Y7OsBr12 (R-3); r²SCAN+rVV10; energy above the ground-state hull 7 meV/atom; atomisation energy per atom 4.64 eV atom⁻¹; Fermi-level density of states 0.20 per eV per atom; band-structure Sommerfeld coefficient γ_band 9.4 mJ/(mol K²); volumetric mass density 4.79 g/cm³; E_form (SOC) -1.795 eV atom⁻¹
Pd12AlSb3 (P4/mmm); DFT-r2SCAN; energy above the ground-state hull 48 meV/atom; atomisation energy per atom 4.21 eV atom⁻¹; Fermi-level density of states 0.47 per eV per atom; band-structure Sommerfeld coefficient γ_band 17.6 mJ/(mol K²); volumetric mass density 10.96 g/cm³; E_form (SOC) -0.428 eV atom⁻¹
orthorhombic Ti5Hf (No. 71); DFT-r2SCAN; energy above the ground-state hull 6 meV/atom; atomisation energy per atom 4.97 eV atom⁻¹; Fermi-level density of states 0.64 per eV per atom; band-structure Sommerfeld coefficient γ_band 9.06 mJ/(mol K²); volumetric mass density 6.35 g/cm³; E_form (SOC) -0.006 eV atom⁻¹
tetragonal Pd2Y5Te (No. 140); DFT-r2SCAN; energy above the ground-state hull 32 meV/atom; atomisation energy per atom 4.73 eV atom⁻¹; Fermi-level density of states 0.78 per eV per atom; band-structure Sommerfeld coefficient γ_band 14.64 mJ/(mol K²); volumetric mass density 6.30 g/cm³; E_form (SOC) -0.843 eV atom⁻¹
Zr4GaGe (I422); DFT-r2SCAN; energy above the ground-state hull 0.0 meV/atom; atomisation energy per atom 5.59 eV atom⁻¹; Fermi-level density of states 0.72 per eV per atom; band-structure Sommerfeld coefficient γ_band 10.20 mJ/(mol K²); volumetric mass density 6.96 g/cm³
cubic InCuPtY (No. 216); DFT-r2SCAN; energy above the ground-state hull 154 meV/atom; atomisation energy per atom 4.71 eV atom⁻¹; Fermi-level density of states 0.48 per eV per atom; band-structure Sommerfeld coefficient γ_band 4.56 mJ/(mol K²); volumetric mass density 10.22 g/cm³; E_form (SOC) -0.674 eV atom⁻¹
orthorhombic Ag2SrBa5 (No. 71); DFT-r2SCAN; energy above the ground-state hull 52 meV/atom; atomisation energy per atom 2.31 eV atom⁻¹; Fermi-level density of states 0.88 per eV per atom; band-structure Sommerfeld coefficient γ_band 16.64 mJ/(mol K²); volumetric mass density 3.99 g/cm³
orthorhombic Pt10YLa (No. 47); DFT-r2SCAN; energy above the ground-state hull 1 meV/atom; atomisation energy per atom 6.19 eV atom⁻¹; Fermi-level density of states 0.64 per eV per atom; band-structure Sommerfeld coefficient γ_band 18.0 mJ/(mol K²); volumetric mass density 16.42 g/cm³; E_form (SOC) -0.759 eV atom⁻¹